crystal & symmetry & experiment & theory & remark & result \\
\hline
Sn$_4$Al$_2$Ru & #51 & - & r2SCAN & - & theoretical density 5.99 g/cc; energy relative to competing phases 158 meV/atom; cohesive energy (E$_{coh}$) 3.96 eV/atom; electronic DOS g(E$_F$) 0.24 per eV per atom \\
palladium dioxide (PdO$_2$) & #136 & density 7.44 g/cm³ (rutile, powder, pycnometric) & r2SCAN & - & theoretical density 7.16 g/cc \\
TiGa$_2$BaO$_6$ & #146 & - & r2SCAN & - & theoretical density 5.05 g/cc; energy relative to competing phases 66 meV/atom; cohesive energy (E$_{coh}$) 5.63 eV/atom \\
C$_4$H$_4$CuO$_6$ & #18 & - & r2SCAN+rVV10 & - & theoretical density 2.73 g/cc \\
C$_4$Ce$_3$Co & P$\bar{1}$, triclinic & - & r2SCAN & - & theoretical density 6.95 g/cc; energy relative to competing phases 28 meV/atom; cohesive energy (E$_{coh}$) 6.20 eV/atom; electronic DOS g(E$_F$) 0.83 per eV per atom \\
a-Hf$_{0.7}$Ti$_{0.3}$O$_2$ & - & - & r2SCAN+rVV10 & a learned potential made the glass & density (d) 7.765 g/cc; Young's modulus 130.574 GPa; mean cationic coordination number ⟨CN⟩ 6.095; bond length (mean) 2.058 Å; energy of formation from the elements -3.592 eV/atom \\
a-Si$_{0.56}$Al$_{0.36}$Mg$_{0.08}$O$_{1.74}$ & - & - & r2SCAN+rVV10 & a learned potential made the glass & density (d) 2.580 g/cc; Young's modulus 90.019 GPa; mean cationic coordination number ⟨CN⟩ 4.189; bond length (mean) 1.727 Å; energy of formation from the elements -3.024 eV/atom \\
ZrO(C2O4) & P4/nmm & - & r2SCAN+rVV10 & - & theoretical density 3.26 g/cc; energy relative to competing phases 312 meV/atom; cohesive energy (E$_{coh}$) 6.35 eV/atom \\
W$_{15}$Sc$_{16}$PdN$_{48}$ & #1 & - & r2SCAN & - & theoretical density 7.61 g/cc; cohesive energy (E$_{coh}$) 6.25 eV/atom \\
chlorine (Cl) & #64 & density 2030 kg/m³ (solid, solid at low temperature) & rev-vdW-DF2 & - & theoretical density 2.28 g/cc; energy relative to competing phases -205 meV/atom \\
B$_{10}$Fe$_{64}$Ni$_{18}$P$_8$ metallic glass & - & - & r2SCAN & a learned potential made the glass & mass per unit volume 7.48 g/cc \\
Co3TiS5 & P-3m1 & - & r2SCAN+rVV10 & - & theoretical density 4.80 g/cc; energy relative to competing phases 27 meV/atom; cohesive energy (E$_{coh}$) 4.75 eV/atom; electronic DOS g(E$_F$) 0.25 per eV per atom \\
Ni2Be11 & I-43m & - & r2SCAN & - & theoretical density 3.32 g/cc; cohesive energy (E$_{coh}$) 4.16 eV/atom; electronic DOS g(E$_F$) 0.097 per eV per atom \\
CuBa$_2$O$_3$ & #71 & - & r2SCAN+rVV10 & - & theoretical density 6.37 g/cc; energy relative to competing phases -36 meV/atom; cohesive energy (E$_{coh}$) 5.11 eV/atom \\
Cr$_4$MnCdSe$_8$ & #216 & - & r2SCAN & - & theoretical density 5.405 g/cc; mean nearest-neighbour distance 2.540 Å; lattice parameter a 10.74 Å; Cd-site bond length averaged over the 4 nearest neighbours 2.594 Å \\
spinel cadmium ferrite & #227 & density 5.76 g/cm³ (spinel, X-ray density) & r2SCAN+U & - & theoretical density 5.75 g/cc; energy relative to competing phases 15 meV/atom \\